## Y₂Ir₃Si in R-3m
linear response in r2SCAN results
electron-phonon coupling strength: 0.62

## BaMo₂(P₂O₇)₂ in C2/c
r2SCAN+U results
frequency of the highest phonon mode: 1245 cm⁻¹
highest long-wavelength LO phonon frequency ω_LO: 1237 cm⁻¹
mean phonon frequency: 496 cm⁻¹
first-moment Debye temperature: 951 K
largest frequency gap in the phonon band structure: 170 cm⁻¹
ZPE: 92.2 meV atom⁻¹